Simulation summary

Formula  Space group  Functional  Result
Ca3Al4Si6  P-3m1  r²SCAN  unscreened Drude ħω_p 2.25 eV; smallest principal Drude plasma energy ħω_p 0.41 eV; lowest plasmon energy ħω_pl 14.68 eV; solar absorptivity of the opaque material 59 %; fraction of daylight transmitted by a 10-nm-thick film 29 %; spectral extent of optical hyperbolicity 0.23 eV
HoAuAl  Pnma, orthorhombic  r²SCAN  unscreened Drude ħω_p 3.63 eV; smallest principal Drude plasma energy ħω_p 2.81 eV; lowest plasmon energy ħω_pl 13.97 eV; plasmonic figure of merit −ε′/ε″ at 633 nm 0.20; solar absorptivity of the opaque material 42 %; fraction of daylight transmitted by a 10-nm-thick film 31 %
Ti5Re4Ga  P4/mmm, tetragonal  r²SCAN  unscreened Drude ħω_p 4.92 eV; smallest principal Drude plasma energy ħω_p 3.07 eV; lowest plasmon energy ħω_pl 14.60 eV; solar absorptivity of the opaque material 43 %; fraction of daylight transmitted by a 10-nm-thick film 19 %; spectral extent of optical hyperbolicity 0.00 eV
antiperovskite Mn3ZnN  -  r²SCAN  unscreened Drude ħω_p 1.98 eV; lowest plasmon energy ħω_pl 14.40 eV; solar absorptivity of the opaque material 50 %; fraction of daylight transmitted by a 10-nm-thick film 27 %; average imaginary part of the interband relative permittivity (800–2500 nm) 28
Sc2AuSi2  C2/m, monoclinic  r²SCAN  unscreened Drude ħω_p 3.13 eV; smallest principal Drude plasma energy ħω_p 2.40 eV; lowest plasmon energy ħω_pl 15.41 eV; solar absorptivity of the opaque material 48 %; fraction of daylight transmitted by a 10-nm-thick film 25 %; spectral extent of optical hyperbolicity 0.00 eV
TaPd2Ag  P4/mmm, tetragonal  r²SCAN  unscreened Drude ħω_p 5.97 eV; smallest principal Drude plasma energy ħω_p 5.55 eV; plasmonic figure of merit −ε′/ε″ at 633 nm 0.43; solar absorptivity of the opaque material 35 %; fraction of daylight transmitted by a 10-nm-thick film 29 %; spectral extent of optical hyperbolicity 0.00 eV
TbOs2Si2  I4/mmm, tetragonal  r²SCAN  unscreened Drude ħω_p 4.84 eV; smallest principal Drude plasma energy ħω_p 4.36 eV; lowest plasmon energy ħω_pl 20.88 eV; solar absorptivity of the opaque material 47 %; fraction of daylight transmitted by a 10-nm-thick film 44 %; spectral extent of optical hyperbolicity 0.00 eV
HfSbS  C2/m, monoclinic  r²SCAN  unscreened Drude ħω_p 4.27 eV; smallest principal Drude plasma energy ħω_p 1.64 eV; lowest plasmon energy ħω_pl 18.90 eV; solar absorptivity of the opaque material 50 %; fraction of daylight transmitted by a 10-nm-thick film 33 %; spectral extent of optical hyperbolicity 0.70 eV